{"formula": "NaInBiSb3", "sg": "Pnma", "case": "temperature: 600, bands: hse06, doping: 19", "xc": "Boltzmann transport at a constant relaxation time (r2SCAN's bands fitted to HSE06's, with spin-orbit coupling)", "Seebeck coefficient at 600 K and a hole concentration of 10¹⁹ cm⁻³ in the constant relaxation time approximation [μV/K]": 356, "m*_cond (10¹⁹ holes/cm³, 600 K) [mₑ]": 0.61, "hole Fermi-surface complexity factor (carrier density 10¹⁹ cm⁻³, T = 600 K)": 1.9, "maximum p-type power factor at 600 K (τ = 10 fs) [μW/(cm K²)]": 15.0, "best-axis power factor S²σ at optimal hole doping at 600 K for a relaxation time of 10 fs [μW/(cm K²)]": 35.7, "p-type power factor anisotropy at 600 K (best-axis peak over worst-axis value at the same doping)": 14.3}